First-principles data

Calculations on monoclinic CsCdMnCl5 in No. 15 with HSE06 yield a highest Mn on-site moment magnitude within atom-centered spheres of 4.35 μ_B.

With r2SCAN, we obtain for YIn3 on top of β-Ga2O3(100) an interfacial energy of -2.74 J m-2.

With r2SCAN + spin-orbit coupling, we obtain for electrons in monoclinic RhSb2 (rhodium diantimonide) in No. 14 (remark: The undoped crystal's own electrons and holes change the coefficient by 10 μV/K or more up to 10¹⁹ per cm³ at 300 K, up to 10²⁰ at 600 K and up to 10²⁰ at 900 K, and the second set's often at heavier doping and lower temperature too. Those values hang on the gap, and on giving electrons and holes the same relaxation time. HSE06 gives these bands a gap of 0.14 eV) a Seebeck coefficient (1e+18 cm⁻³ doping, 300 K) of -36 μV K⁻¹, a Seebeck coefficient (1e+19 cm⁻³ doping, 300 K) of -226 μV K⁻¹, a Seebeck coefficient (1e+20 cm⁻³ doping, 300 K) of -173 μV K⁻¹ and a Seebeck coefficient (1e+21 cm⁻³ doping, 300 K) of -76 μV K⁻¹.

Calculations on tetragonal CsKOsO4 in No. 82 with r2SCAN+D3(BJ)-ATM (remark: doubtful: it includes the strain energy of another functional's geometry) yield an E_form of -1.50 eV per atom.

Calculations on an O interstitial (O_i) in tetragonal Li4UO5 in No. 87 with r2SCAN with HSE06 band edges yield a ZPL energy for hole capture by the -2 charge state of 2.84 eV, a Franck-Condon shift d_FC for capture of a hole by a center of charge -2 of 1.55 eV, a mean phonon energy ħω for hole capture at q = -2 of 43 meV, a lower bound on the HR factor for hole capture at charge -2 of 36.3, a ΔE_b (classical, nonradiative hole capture, q = -2) of 0.27 eV and a luminescence band maximum for radiative capture of a hole by the defect with charge -2 of 1.30 eV.

With r2SCAN, we obtain for tetragonal Hf10RuSb5 in No. 97 a nearest-neighbour Hf–Hf distance of 2.79 Å, a Ru–Sb nearest-neighbor distance of 2.79 Å, a Hf–Ru nearest-neighbor distance of 2.86 Å and a Hf–Sb nearest-neighbor distance of 2.89 Å.

Calculations on triclinic MnTaO4 in No. 2 with Boltzmann equation in r2SCAN (remark: without scattering by spins) yield a ratio of maximum to minimum directional lattice thermal conductivity at room temperature from the Boltzmann transport equation with the r2SCAN functional of 2.11, a worst-direction phonon thermal conductivity k_ph at room temperature (Boltzmann transport, r2SCAN) of 5.13 W/m·K and a direction-averaged lattice contribution to the thermal conductivity at room temperature from Boltzmann transport theory at the r2SCAN level of 8.18 W/m·K.

With r2SCAN, we obtain for Gd5Ru2O12 in C2/m a first moment of the normalized gadolinium partial phonon density of states of 138 cm^-1, a first moment of the normalized ruthenium partial phonon density of states of 262 cm^-1 and a first moment of the normalized oxygen partial phonon density of states of 418 cm^-1.

Calculations on orthorhombic MgCu3B in No. 38 with MACE-MPA-0 (machine-learned potential) yield a mean atomic volume of 12.7 Å³ per atom.

With r2SCAN, we obtain for SrLaSn2 in P4/mmm an unscreened intraband plasma energy of 4.83 eV, a lowest unscreened intraband plasma energy over electric-field directions of 3.31 eV, a lowest-energy plasmon of 11.95 eV, a localised surface plasmon Q factor (−ε_1/ε_2) for 633 nm light of 0.05, a solar absorptance of an opaque sample of 44 % and a luminous transmittance T_lum for a 10 nm thin film of 29 %.

With r2SCAN+U+rVV10 shifted to the HSE06 gap, we obtain for trigonal CsErMnCl6 in No. 149 a long-wavelength refractive index of 1.64, an ε_inf of 2.70, an index of refraction at 589 nm of 1.67, a birefringence in the long-wavelength limit of 0.005, a 589 nm birefringence of 0.006 and an Abbe number (ν_d) of 43.

Calculations on monoclinic Na2Ag2HfTe4 in No. 12 with r2SCAN+rVV10 yield an Ag–Te nearest-neighbor distance of 2.76 Å, a Hf–Te nearest-neighbor distance of 2.93 Å and a Na–Te nearest-neighbor distance of 3.16 Å.

Calculations on YMg2 Laves phase with r2SCAN yield a spectral position of the reflectivity minimum of 570 nm and a reflectivity at the dip wavelength of 45 %.

Calculations on hexagonal CsUPo2 in No. 194 with r2SCAN+rVV10 shifted to the HSE06 gap yield a calculated E_onset − E_g of 0.00 eV, a photon energy at which the direct absorption coefficient reaches 10 μm⁻¹ of 1.52 eV, an α_dir(589 nm) of 4.5 per μm and a theoretical maximum power conversion efficiency of a 0.5 μm thick solar cell from direct absorption of 32.5 %.

Calculations on C24H40N2O4 in P-1 with r2SCAN+rVV10 yield a modulus of elasticity in shear of 5.4 GPa, an elastic modulus (E) of 14.6 GPa, a Poisson's ratio (μ) of 0.35, a theoretical density of 1.27 g/cm3, a bulk modulus B of 14.1 GPa and a universal anisotropy of 2.7.

Calculations on NbS2I2 in P-1 with HSE06 yield a calculated min. direct gap of 2.26 eV, a calculated band gap with SOC of 2.16 eV and a calculated minimum direct band gap with spin-orbit coupling of 2.22 eV.